DFT results

crystal	symmetry	theory	result
Cs2KInCl6	R-3	HSE06	unit cell volume (hexagonal axes) 1015 Å³; number of atoms in the cell 30; volume per atom 33.84 Å³
orthorhombic CoPt<sub>2</sub>Ni	Pmm2	PET-OMat-S (machine-learned potential)	unit-cell volume (Z = 1) 53.82 Å³